Computed values

| Formula | Symmetry | System | Theory | Remark | Result |
|---|---|---|---|---|---|
| CaHgMg₄ | Cmmm | - | DFT-PBEsol | - | cell volume per atom 23.8 A^3/atom |
| LiP₂Se₆Ti | C2 | - | r²SCAN+rVV10 | - | mass density 4.20 g/cm³; cohesive energy (E_coh) 3.66 eV per atom |
| CaScGeH | P-6m2 | - | PET-OMAD-S (machine-learned potential) | - | formation energy -0.59 eV per atom |
| LiZn | Pmma | - | revTPSS | - | average DOS within approximately ±0.4 eV of the Fermi level 0.318 states/eV per atom |
| HfPtSi | Pnma | (001) surface, 15.0 Å film | r²SCAN+D3(BJ)-ATM | doubtful: it includes the strain energy of another functional's geometry | specific surface energy 2.74 J/m² |
| BaLi₄S₃ | I4̄2m | - | hybrid DFT (HSE06) | - | calculated smallest valence-to-conduction band separation at the same k-point 3.72 eV |
| Ag | Fm-3m | +4.5% shear strain between [110] and [001] | DFT (r2SCAN) | doubtful | E(ε) − E(0) 2.323 meV/atom |
| SeTeZr | P3m1 | - | r²SCAN+D4 | - | total magnetic moment per atom 0.00 μB per atom |
| Ba2CuO3 | Immm | - | r²SCAN+rVV10 | - | mass density 6.37 g/cm³; decomposition energy (negative if stable) -36 meV/atom; cohesive energy (E_coh) 5.11 eV per atom |
| Ba₂CsN₈Nb₄ | I4/mmm | - | DFT (r2SCAN) | - | total magnetic moment per atom 0.00 μB per atom |
| Sr in a 1000 nm Ga₂₁In₁₅N₃₆ layer doped at 1 × 10¹⁸ cm⁻³ | - | - | VASP (HSE06 on PBE+U geometries) | - | trap level above the valence band edge 0.7757 eV; log10 of the SRH recombination lifetime -9.24 s; voltage at open circuit 1.38 V; log10 dark current -18.2 A/cm² |
| AgCuTiW | P4mm | - | DFT (r2SCAN) | doubtful | total magnetic moment per atom 0.18 μB per atom |